DFT results

1. Mg₂₃SnTe₁₈S₆ in Amm2, no. 38: HSEsol energy of formation -1.1 eV per atom